DFT results

* In<sub>3</sub>V<sub>2</sub>NiSe<sub>6</sub> (space group P-62m, No. 189): PBEsol+DMFT Sommerfeld coefficient γ 63.37 mJ/(mol K²)
* NiVP<sub>2</sub> (space group P6<sub>3</sub>/mmc, No. 194): PBEsol+DMFT Sommerfeld coefficient γ 6.220 mJ/(mol K²)
* D019 MoCo<sub>3</sub>, +1% biaxial strain in the (0001) plane, other dimensions held: PBEsol+DMFT Sommerfeld coefficient γ 16.980 mJ/(mol K²)
* MnP-type PdSi (space group Pnma), +1.5% uniaxial strain along [010]: PBEsol+DMFT Sommerfeld coefficient γ 1.078 mJ/(mol K²)
* MgCrMn<sub>2</sub>B<sub>4</sub> (space group Pmmm, No. 47): PBEsol+DMFT Sommerfeld coefficient γ 14.120 mJ/(mol K²)
* Rh3Co4Ru (space group Cm): PBEsol+DMFT Sommerfeld coefficient γ 59.480 mJ/(mol K²)
* CoAu<sub>2</sub>Sn<sub>2</sub> (space group P3m1, No. 156): PBEsol+DMFT Sommerfeld coefficient γ 7.045 mJ/(mol K²)
* Hf<sub>3</sub>NiO (space group Cmcm, No. 63), on the lattice of Hf3NiN: PBEsol+DMFT Sommerfeld coefficient γ 9.415 mJ/(mol K²)
* TiZrSn<sub>2</sub>P<sub>2</sub> (space group P4mm, No. 99): PBEsol+DMFT Sommerfeld coefficient γ 7.788 mJ/(mol K²)
* rhombohedral LaCuO<sub>3</sub>, +1.2% uniaxial strain along [0001]: PBEsol+DMFT Sommerfeld coefficient γ 3.660 mJ/(mol K²)
* FePdP (space group P4/nmm, No. 129), (100) slab, 7.2 Å film: PBEsol+DMFT Sommerfeld coefficient γ 24.186 mJ/(mol K²)
* V<sub>2</sub>Pt<sub>3</sub>Zn (space group P4/mmm, No. 123): PBEsol+DMFT Sommerfeld coefficient γ 11.694 mJ/(mol K²)